monoclinic Ta2Pd3Pt4 [C2/m] / DFT-r2SCAN / resistivity times mean free path along worst axis 25.6 ×10⁻¹⁶ Ω m²
orthorhombic La5Ge2P2 [Cmce] / r2SCAN+rVV10 / resistivity times mean free path along worst axis 44.5 ×10⁻¹⁶ Ω m²
tetragonal Ni6GaSb [P4/mmm] / DFT-r2SCAN / resistivity times mean free path along worst axis 51.3 ×10⁻¹⁶ Ω m²
monoclinic Y2Sc3Ir2 [C2/m] / DFT-r2SCAN / resistivity times mean free path along worst axis 46.6 ×10⁻¹⁶ Ω m²
CaCuSb [P-6m2] / DFT-r2SCAN / resistivity times mean free path along worst axis 215 ×10⁻¹⁶ Ω m²
hexagonal TaMoGaC [P-6m2] / DFT-r2SCAN / resistivity times mean free path along worst axis 42.1 ×10⁻¹⁶ Ω m²
tetragonal ZrPd5Sn [P4/mmm] / DFT-r2SCAN / resistivity times mean free path along worst axis 35.8 ×10⁻¹⁶ Ω m²
orthorhombic LaGe [Cmcm] / DFT-r2SCAN / resistivity times mean free path along worst axis 49.8 ×10⁻¹⁶ Ω m²
monoclinic YbP5 [P21] / DFT-r2SCAN / resistivity times mean free path along worst axis 360 ×10⁻¹⁶ Ω m² / spin polarisation of current 19 %
tetragonal Ca2Pd4AgSb3 [P-4m2] / DFT-r2SCAN / resistivity times mean free path along worst axis 26.0 ×10⁻¹⁶ Ω m²
SrRuO3 [C2/c] / DFT-r2SCAN / resistivity times mean free path along worst axis 442 ×10⁻¹⁶ Ω m² / spin polarisation of current 12 %
rhombohedral Tl2RhCl6 [R-3] / r2SCAN+rVV10 / resistivity times mean free path along worst axis 48.5 ×10⁻¹⁶ Ω m² / spin polarisation of current -86 %
orthorhombic SrIrPt [Imma] / DFT-r2SCAN / resistivity times mean free path along worst axis 22.2 ×10⁻¹⁶ Ω m² / spin polarisation of current -1 %
rhombohedral Sr2CuAu6Si [R-3m] / DFT-r2SCAN / resistivity times mean free path along worst axis 25.4 ×10⁻¹⁶ Ω m²
tetragonal La2NiCuC [P4/mmm] / DFT-r2SCAN / resistivity times mean free path along worst axis 16.6 ×10⁻¹⁶ Ω m²
tetragonal Hf2Ni2Ag [P4/mbm] / DFT-r2SCAN / resistivity times mean free path along worst axis 16.9 ×10⁻¹⁶ Ω m²